Computed values

r2SCAN predicts that PbSiCSn [Pmm2] has a unit cell volume (Z = 2) of 173.1 Å³.
r2SCAN gives cubic lead iridium oxide (Pb2Ir2O7) [#227] a volume of the conventional unit cell (Z = 8) of 1084 Å³ and a volume per atom of 12.32 Å³.